Calculated properties

BaWN3(010) slab (C2/m, #12), 5.8 Å thick film / vdW-DF-cx (remark: doubtful: it includes the strain energy of another functional's geometry) / E_surf 1.0 J/m2
LiLuNiSn (F-43m, #216), +2% biaxial strain parallel to (001) / SevenNet-l3i5 (machine-learned potential) / min. optical phonon freq. at Γ (imag. as negative) 108.7 cm⁻¹
HfZr3C3N (R3m, #160) / r²SCAN / density of states at the Fermi level 0.14 per eV per atom
Fe3Pt5 (C2/c, #15) / r²SCAN / ΔEf -0.3 eV atom⁻¹
CrRh (P4/mmm) / r2SCAN+rVV10 / ΔEf 0.1 eV atom⁻¹
CaPd2Zn10 (Fmmm) / r²SCAN / ε′(633 nm) -19 / Im(ε) at 633 nm 13
LaMnAl3 (Pm-3m, #221) / r²SCAN / C11 205 GPa / C12 -2.3 GPa / C44 32.7 GPa
CsCuNpS3 (Cmcm, #63) / r2SCAN+rVV10 / Cu–S nearest-neighbor distance 2.29 Å / Np–S nearest-neighbor distance 2.69 Å / Cs–S nearest-neighbor distance 3.48 Å
Mn2Co5Sn (Cmmm, #65) / r²SCAN / ΔEf -0.1 eV atom⁻¹
Sr2CuAu6Sn (C2/m, #12) / r²SCAN / ΔEf -0.5 eV atom⁻¹
Zr2Te (Pnma) / r²SCAN / DOS at EF with SOC 0.63 per eV per atom
CuAu-I ordered InGaAs2, temperature: 300 / Boltzmann equation in the hybrid HSE06 / HSE06-BTE ⟨κl⟩ at 300 K 21.52 W/mK / lattice thermal conductivity along the least conductive direction at 300 K (BTE, HSE06) 19.34 W/mK / lattice thermal conductivity anisotropy ratio κ_max/κ_min at 300 K (BTE, HSE06) 1.17 / mean frequency-normalised phonon linewidth at 300 K from HSE06 Boltzmann transport 0.78 % / proportion of lattice thermal conductivity due to interband phonon tunnelling at 300 K (Boltzmann transport, HSE06) 0.24 %; vs expt.: In0.5Ga0.5As (alloy, F-43m): thermal conductivity 0.05 W/(cm K) (polycrystal, lattice part, minimum of the alloy series)
AgPdRhO4 (Imma, #74) / HSE06 / ε∞ 9.00 / real part of the refractive index 3.00 / birefringence 0.296 / normal-incidence reflectivity from ε∞ 0.250 / electronic polarizability 15.0 Å³ per formula unit
Ca2VO4Cl (Pbcm, #57), vanadium-on-Ca antisite defect, Wyckoff 4d, x = 0.36, y = 0.53, z = 0.25 / HSE06 / (1+/2+) CTL above the VBM 1.02 eV / (1+/2+) CTL below the CBM 3.91 eV / (0/1+) CTL above the VBM 2.87 eV / (0/1+) CTL below the CBM 2.06 eV / (1-/0) CTL above the VBM 3.97 eV / (1-/0) CTL below the CBM 0.96 eV
Sc3In2Ga (P4/mmm, #123) / r²SCAN (remark: metallic, and in good metals electrons carry most of the heat) / Pugh's ductility index (B/G) 1.87 / vl 4.75 km s⁻¹ / transverse sound velocity 2.65 km s⁻¹ / vm 2.96 km s⁻¹ / TD 319 K / κph,min 0.73 W/mK
YZnGe (P63/mmc) / r²SCAN / resistivity ρ at 300 K 31 uOhm cm